DFT results

Formula  Symmetry  Method  Density [g/cm³]  Energy above competing phases [meV/atom]  Cohesive energy [eV/atom]  States at Fermi level [per eV per atom]
BiO₆RhRu  P-31m, trigonal  r²SCAN+rVV10  7.49  55  4.69  0.32